{"formula": "DyCuS2", "sg": "Pnma", "xc": "DFT (r2SCAN)", "phonon entropy at 50 K [J/(mol K)]": 18.4, "phonon entropy at 100 K [J/(mol K)]": 50.4, "phonon entropy at 200 K [J/(mol K)]": 101.6, "phonon entropy at 298 K [J/(mol K)]": 137.6, "phonon entropy at 600 K [J/(mol K)]": 204.4, "phonon entropy at 1000 K [J/(mol K)]": 254.8}
{"formula": "Ag2CdGeTe4", "sg": "I-4", "xc": "r2SCAN+rVV10", "phonon entropy at 50 K [J/(mol K)]": 86.4, "phonon entropy at 100 K [J/(mol K)]": 178.4, "phonon entropy at 200 K [J/(mol K)]": 300.0, "phonon entropy at 298 K [J/(mol K)]": 376.8, "phonon entropy at 600 K [J/(mol K)]": 513.6, "phonon entropy at 1000 K [J/(mol K)]": 615.2}
{"formula": "rubidium iodate (RbIO3)", "sg": "R3m", "xc": "DFT (r2SCAN)", "phonon entropy at 50 K [J/(mol K)]": 28.0, "phonon entropy at 100 K [J/(mol K)]": 67.5, "phonon entropy at 200 K [J/(mol K)]": 123.0, "phonon entropy at 298 K [J/(mol K)]": 162.0, "phonon entropy at 600 K [J/(mol K)]": 239.5, "phonon entropy at 1000 K [J/(mol K)]": 300.5}
{"formula": "VPd2", "sg": "Immm", "xc": "DFT (r2SCAN)", "phonon entropy at 50 K [J/(mol K)]": 7.2, "phonon entropy at 100 K [J/(mol K)]": 30.0, "phonon entropy at 200 K [J/(mol K)]": 70.2, "phonon entropy at 298 K [J/(mol K)]": 97.8, "phonon entropy at 600 K [J/(mol K)]": 148.5, "phonon entropy at 1000 K [J/(mol K)]": 186.3}
{"formula": "MnC12N4H8Se2Cl2", "sg": "P-1", "xc": "r2SCAN+rVV10", "phonon entropy at 50 K [J/(mol K)]": 52, "phonon entropy at 100 K [J/(mol K)]": 133, "phonon entropy at 200 K [J/(mol K)]": 273, "phonon entropy at 298 K [J/(mol K)]": 389, "phonon entropy at 600 K [J/(mol K)]": 679, "phonon entropy at 1000 K [J/(mol K)]": 963}
{"formula": "chalcopyrite zinc tin phosphide (ZnSnP2)", "xc": "DFT (r2SCAN)", "phonon entropy at 50 K [J/(mol K)]": 12.4, "phonon entropy at 100 K [J/(mol K)]": 37.6, "phonon entropy at 200 K [J/(mol K)]": 82.8, "phonon entropy at 298 K [J/(mol K)]": 116.8, "phonon entropy at 600 K [J/(mol K)]": 182.4, "phonon entropy at 1000 K [J/(mol K)]": 232.4, "lab value": "standard entropy 138.6 J/(mol K)"}
{"formula": "Ca2ZrO4", "sg": "Pbam", "xc": "DFT (r2SCAN)", "phonon entropy at 50 K [J/(mol K)]": 4.9, "phonon entropy at 100 K [J/(mol K)]": 25.9, "phonon entropy at 200 K [J/(mol K)]": 82.6, "phonon entropy at 298 K [J/(mol K)]": 133.0, "phonon entropy at 600 K [J/(mol K)]": 240.8, "phonon entropy at 1000 K [J/(mol K)]": 326.9}
{"formula": "Na2Li3FeO4", "sg": "Pnnm", "xc": "r2SCAN+U", "phonon entropy at 50 K [J/(mol K)]": 8, "phonon entropy at 100 K [J/(mol K)]": 39, "phonon entropy at 200 K [J/(mol K)]": 117, "phonon entropy at 298 K [J/(mol K)]": 186, "phonon entropy at 600 K [J/(mol K)]": 337, "phonon entropy at 1000 K [J/(mol K)]": 458}